| compound | symmetry | functional | remark | result |
|---|---|---|---|---|
| hexagonal AlAuTi | P-6m2 | PBEsol+DMFT | - | electronic heat capacity coefficient 8.295 mJ/(mol K²) |
| monoclinic Sn5Ga2La4 | P2/m | a learned potential, harmonic, at constant volume, without any electrons' part, on a structure that the potential relaxed and DFT didn't | - | harmonic phonon heat capacity at 298 K calculated with a machine-learned potential 267 J/(mol K) |
| orthorhombic IrY3O | Cmcm | r²SCAN | - | convex hull distance ΔE_hull 82 meV/atom; E_coh per atom 6.15 eV atom⁻¹; density of states at the Fermi level 0.59 per eV per atom; unrenormalised electronic heat capacity coefficient 7.00 mJ/(mol K²); mass density 7.76 g cm⁻³; formation enthalpy with spin-orbit coupling -1.680 eV atom⁻¹ |
| CaRu2Al3 | P4/mmm | PBEsol+DMFT | - | electronic heat capacity coefficient 6.864 mJ/(mol K²) |
| monoclinic HfBa2OS3 | C2/m | PET-MAD, harmonic, on a structure that the potential relaxed and DFT didn't | - | MLIP ratio of the top to the bottom of the first phonon gap (1 if gapless) 1.4; vibrational zero-point energy calculated with a machine learning force field 35.5 meV/atom; MLIP vibrational entropy S_vib at 298 K 233.1 J/(mol K) |
| a-As16Se84 | - | r2SCAN+rVV10 | a learned potential made the glass | vibrational entropy at 300 K 5.29 k_B per atom; zero-point vibrational energy 24.7 meV/atom |
| monoclinic La4N2Te2S | C2/m | r2SCAN+rVV10 | - | lattice vibrational entropy at 50 K 42.3 J/(mol K); lattice vibrational entropy at 100 K 118.8 J/(mol K); lattice vibrational entropy at 200 K 234.0 J/(mol K); lattice vibrational entropy at 298 K 312.3 J/(mol K); lattice vibrational entropy at 600 K 461.7 J/(mol K); lattice vibrational entropy at 1000 K 574.2 J/(mol K) |
| trigonal GaCu4Pd7 | P-3m1 | r²SCAN | - | convex hull distance ΔE_hull 41 meV/atom; E_coh per atom 4.15 eV atom⁻¹; density of states at the Fermi level 0.37 per eV per atom; unrenormalised electronic heat capacity coefficient 10.4 mJ/(mol K²); mass density 10.78 g cm⁻³ |